First-principles data

* C6H2B2Cl2O4 (space group P-1): vdW-DF2 unit cell volume (16 atoms) 213.1 Å³
* intermetallic LaCu2 (space group P6/mmm): r²SCAN unit cell volume (Z = 1) 61.92 Å³
* Pb3MgO4 (space group P4/mmm): DFT-LDA unit cell volume 126.9 Å³, number of formula units Z 1, volume per atom 15.86 Å³
* InGa2AlAs4 (space group Amm2): r2SCAN-L unit cell volume 389.6 Å³, number of formula units Z 2, volume per atom 24.35 Å³
* intermetallic AgAuSn4 (space group P4/mmm): HSE unit cell volume (Z = 1) 152.8 Å³
* Zr2TiGe6 (space group C222): r²SCAN unit cell volume (Z = 2) 312.9 Å³
* bismuth sodium titanate (space group R3): PBE+U unit cell volume (hexagonal axes) 366.4 Å³, number of formula units Z 3
* rubidium thallium bismuth selenide (RbTlBi2Se4) (space group R-3m): r2SCAN+rVV10 unit cell volume (hexagonal axes, Z = 3) 735.1 Å³
* CaTa2O6 (space group C2/m): PET-OMAD-S (machine-learned potential) unit cell volume (Z = 2) 246.0 Å³, volume per atom 13.67 Å³
* rock-salt tin(II) telluride: r²SCAN unit cell volume 258.8 Å³, number of atoms in the cell 8
* thallium copper sulfide (TlCu3S2) (space group P-3m1): PET-OMAD-S (machine-learned potential) unit cell volume 130.1 Å³, number of formula units Z 1
* CuAuGeSe3 (space group P-1): r2SCAN+rVV10 unit cell volume 286.4 Å³, number of atoms in the cell 12
* copper zinc oxide (Cu2ZnO4) (space group I41/amd): PET-OMat-S (machine-learned potential) unit cell volume (Z = 4) 323.7 Å³
* manganese iron arsenide (Mn2FeAs) (space group F-43m): PET-OMat-S (machine-learned potential) unit cell volume (16 atoms) 186.8 Å³
* copper magnesium iron oxide (Cu3MgFe2O8) (space group C2/m): r2SCAN+U unit cell volume (Z = 2) 285.6 Å³, volume per atom 10.20 Å³
* gold indium telluride (AuInTe2) (space group R3m): GGA-PBEsol unit cell volume (hexagonal axes) 394.8 Å³, number of formula units Z 3, volume per atom 32.90 Å³